Calculated properties

We ran r²SCAN on PdTi6Se2 in P-62m, No. 189 and found that its volume of the conventional unit cell is 146.0 Å³ and its number of formula units Z is 1.
We ran PBEsol+D3(BJ) on ordered Mg0.625Zn0.375O in I4/mmm, No. 139 and found that its cell volume V (32 atoms) is 298.5 Å³.
When AgAcO3 in Pnma, No. 62 is calculated with r²SCAN, the cell volume is 305.4 Å³ and the number of formula units Z is 4.
When rocksalt LaP is calculated with PET-OMat-S (machine-learned potential), the cell volume is 221.7 Å³, the number of atoms in the cell is 8 and the volume per atom is 27.71 Å³.
We ran PET-OMat-S (machine-learned potential) on InCuPtHf in P42/mmc, No. 131 and found that its conventional cell volume is 141.3 Å³ and its number of formula units Z is 2.
We ran PBEsol on TaNaAgLiTe4 in P222, No. 16 and found that its conventional cell volume is 309.2 Å³ and its number of formula units Z is 1.
When Co3Al4 in Cm is calculated with PET-OMat-S (machine-learned potential), the cell volume V (Z = 2) is 182.6 Å³.
We ran PBEsol on Al4Ca4P4CN3 in I4mm, No. 107 and found that its unit cell volume is 507.4 Å³ and its number of atoms in the cell is 32.
When ZnCdTe2 in P3m1, No. 156 is calculated with PW91, the unit cell volume is 133.9 Å³, the number of formula units Z is 1 and the volume per atom is 33.47 Å³.
We ran r²SCAN on Al3Ti3C5 in P63/mmc, No. 194 and found that its unit cell volume (Z = 2) is 234.1 Å³ and its volume per atom is 10.64 Å³.
When Ti2Co3NiAl6 in I4mm is calculated with PBEsol, the conventional cell volume is 307.7 Å³, the number of formula units Z is 2 and the volume per atom is 12.82 Å³.
When HgMg2Po3 in Fdd2, No. 43 is calculated with r²SCAN, the unit cell volume is 3608 Å³ and the number of atoms in the cell is 96.
When Bi3Li in P4/mmm, No. 123 is calculated with r2SCAN+rVV10, the unit cell volume (4 atoms) is 114.4 Å³.
When Ru2HfP2 in I4/mmm, No. 139 is calculated with TM, the unit cell volume (10 atoms) is 143.0 Å³.
We ran r²SCAN on SbBO3 in P21/c, No. 14 and found that its volume of the conventional unit cell (Z = 4) is 277.0 Å³.
When C13H7ClF3NO2S in P-1, No. 2 is calculated with r2SCAN+rVV10, the cell volume (Z = 2) is 618.2 Å³ and the volume per atom is 11.04 Å³.